| compound | space group | functional | result |
|---|---|---|---|
| Sc4Np4O11 | Pm | r2SCAN shifted to the HSE06 gap | calculated onset–gap separation (E_onset − E_gap) 0.00 eV; energy at which direct absorption first reaches 10 per micrometre 1.68 eV; direct absorption coefficient at 589 nm 14 per μm; ideal solar cell efficiency for a 0.5 μm thick absorber with direct absorption only 33.0 % |
| SrCaZnAsP | Cmc21 | r2SCAN shifted to the HSE06 gap | calculated onset–gap separation (E_onset − E_gap) 0.29 eV; energy at which direct absorption first reaches 10 per micrometre 2.72 eV; direct absorption coefficient at 589 nm 2.9 per μm; ideal solar cell efficiency for a 0.5 μm thick absorber with direct absorption only 22.1 % |
| SrSnTe2 | R-3m | r2SCAN+rVV10 shifted to the HSE06 gap | calculated onset–gap separation (E_onset − E_gap) 0.29 eV; energy at which direct absorption first reaches 10 per micrometre 2.27 eV; direct absorption coefficient at 589 nm 3.6 per μm; ideal solar cell efficiency for a 0.5 μm thick absorber with direct absorption only 21.6 % |
| AgSeO4 | C2/c | r2SCAN shifted to the HSE06 gap | calculated onset–gap separation (E_onset − E_gap) 1.06 eV; energy at which direct absorption first reaches 10 per micrometre 3.19 eV; direct absorption coefficient at 589 nm 0.00 per μm; ideal solar cell efficiency for a 0.5 μm thick absorber with direct absorption only 2.9 % |
| Ca2WMoO6 | P21/c | r2SCAN+U shifted to the HSE06 gap | calculated onset–gap separation (E_onset − E_gap) 0.44 eV; energy at which direct absorption first reaches 10 per micrometre 2.45 eV; direct absorption coefficient at 589 nm 1.3 per μm; ideal solar cell efficiency for a 0.5 μm thick absorber with direct absorption only 20.9 % |
| Ti8O15 | P1 | r2SCAN+U shifted to the HSE06 gap | calculated onset–gap separation (E_onset − E_gap) 0.11 eV; energy at which direct absorption first reaches 10 per micrometre 1.49 eV; direct absorption coefficient at 589 nm 8.9 per μm; ideal solar cell efficiency for a 0.5 μm thick absorber with direct absorption only 28.4 % |
| BiAuS2 | P1 | r2SCAN shifted to the HSE06 gap+SOC | calculated onset–gap separation (E_onset − E_gap) 0.21 eV; energy at which direct absorption first reaches 10 per micrometre 1.78 eV; direct absorption coefficient at 589 nm 27 per μm; ideal solar cell efficiency for a 0.5 μm thick absorber with direct absorption only 22.8 % |
| Li2GeSe3 | Cc | r2SCAN shifted to the HSE06 gap | calculated onset–gap separation (E_onset − E_gap) 0.03 eV; energy at which direct absorption first reaches 10 per micrometre 3.11 eV; direct absorption coefficient at 589 nm 0.00 per μm; ideal solar cell efficiency for a 0.5 μm thick absorber with direct absorption only 17.0 % |
| Bi17W3O33 | P1 | r2SCAN+U shifted to the HSE06 gap | calculated onset–gap separation (E_onset − E_gap) 0.30 eV; direct absorption coefficient at 589 nm 7.0 per μm; ideal solar cell efficiency for a 0.5 μm thick absorber with direct absorption only 27.2 % |
| Hg3AsSe4I | P6_3mc | r2SCAN+rVV10 shifted to the HSE06 gap | calculated onset–gap separation (E_onset − E_gap) 0.05 eV; energy at which direct absorption first reaches 10 per micrometre 2.65 eV; direct absorption coefficient at 589 nm 1.6 per μm; ideal solar cell efficiency for a 0.5 μm thick absorber with direct absorption only 20.0 % |
| Li4SnRuO6 | C2 | r2SCAN shifted to the HSE06 gap | calculated onset–gap separation (E_onset − E_gap) 0.04 eV; energy at which direct absorption first reaches 10 per micrometre 2.13 eV; ideal solar cell efficiency for a 0.5 μm thick absorber with direct absorption only 13.7 % |
| Sr3CoTi2O9 | P-3m1 | r2SCAN+U shifted to the HSE06 gap | calculated onset–gap separation (E_onset − E_gap) 0.45 eV; energy at which direct absorption first reaches 10 per micrometre 2.81 eV; direct absorption coefficient at 589 nm 0.00 per μm; ideal solar cell efficiency for a 0.5 μm thick absorber with direct absorption only 10.3 % |